First-principles data

| formula | space group | case | theory | result |
|---|---|---|---|---|
| V6GaSn | Pm-3 | - | r2SCAN meta-GGA | bare conduction-electron plasma energy E_p 1.92 eV; lowest bulk plasmon energy 18.61 eV; solar absorptance α_s (opaque) 43 %; fraction of daylight transmitted by a 10-nm-thick film 16 %; average imaginary part of the interband relative permittivity (800–2500 nm) 42 |
| AlGa3P4 | I-42m | Ga interstitial, optimal growth conditions for forming the defect | r2SCAN with HSE06 band edges | formation energy at the VBM for charge state +2 1.58 eV; formation energy at the VBM for charge state +1 2.14 eV; formation energy at the VBM for charge state 0 4.38 eV |
| TcHgO4Cl | C2/m | - | r2SCAN+rVV10 | average electron effective mass 3.50 m0 |
| K3NaTh2O6 | C2/c | N on O's site, site 8f at 0.15 0.27 0.65, in the growth that favours it most | r2SCAN with HSE06 band edges | ΔH_f (E_F = E_VBM + E_g/2) 2.03 eV |